Calculated properties

crystal & space group & functional & net moment [μB per formula unit] \\
\hline
Rb$_{3}$CrO$_{4}$ & I$\bar{4}$2m & WC & 1.00 \\
Ni$_{8}$Mg & I4/mmm & r²SCAN & 4.81 \\